At the r2SCAN+rVV10 level, zinc cobalt telluride (Zn₃CoTe₅) (space group P3) shows a volume per atom of 26.4 Å³ per atom.

According to DFT-r2SCAN, NiPd2 (space group I4/mmm) has a volume per atom of 13.6 Å³ per atom.

At the HISS level, KNS₃ (space group R3m) shows a volume per atom of 26.0 Å³ per atom.

According to DFT-HSE06, ordered Mg₀.₂₅Zn₀.₇₅Se (space group Cm) (Cm ordered phase, 42% dissimilar pairs) has a volume per atom of 24.0 Å³ per atom.